DFT results

formula  symmetry  theory  result
MnPdAl2  P4/mmm  BEEF-vdW  unit cell volume 55.66 Å³; number of atoms in the cell 4
TiTaMoMn  P4mm  r²SCAN  unit cell volume 63.28 Å³; number of atoms in the cell 4
Cs2InAlSe4  C2/c  r²SCAN  unit cell volume 2190 Å³; number of formula units Z 8
Na2ZnCo2O5  P21/m  r²SCAN  unit cell volume (Z = 4) 375.2 Å³; volume per atom 9.380 Å³
Hg4SeS3  P-43m  GGA-PBE  unit cell volume 222.1 Å³; number of atoms in the cell 8
Ti2AlC MAX phase  P63/mmc  optPBE-vdW  unit cell volume 112.7 Å³; number of formula units Z 2
Sc2Co3Sn2  R3m  PET-OMat-S (machine-learned potential)  unit cell volume (hexagonal axes, 21 atoms) 350.3 Å³
GaBNSb  P3m1  PET-MAD-S 1.6 (machine-learned potential)  unit cell volume (Z = 1) 60.77 Å³
Ru4NiPdAl4  Amm2  HSE06  unit cell volume 263.2 Å³; number of formula units Z 2; volume per atom 13.16 Å³
Tl2Te5  I4/m  GGA-PBEsol  unit cell volume 466.9 Å³; number of atoms in the cell 14
SrZn3Si  I4mm  BLYP  unit cell volume 208.2 Å³; number of atoms in the cell 10
Ti5RhSb2  I4/mcm  r²SCAN  unit cell volume 569.3 Å³; number of formula units Z 4